crystal; space group; theory; calculated band gap [eV]
PaOCl; No. 12; DFT-HSE06; 1.2